Crystal	Symmetry	Case	Method	Result
LaAlSi2	P-3m1	-	HSE06	min. optical phonon freq. at Γ (imag. as negative) 83.58 cm-1
BeCd2HgSe4	Pmm2	-	PBEsol	min. optical phonon freq. at Γ (imag. as negative) 25.10 cm-1; mean κ_lat (T = 300 K) 1.940 W m-1 K-1; mean phonon thermal conductivity κph at 300 K, excluding phonon-isotope scattering 1.962 W m-1 K-1
InSiTe3	#162	-	r2SCAN and r2SCAN+rVV10	max. polar LO freq. 364 cm-1
Ba3AlO4F (010)	#62	Ba-terminated, with O beneath, from the bulk band edges	HSE06	E_vac − E_CBM -1.70 eV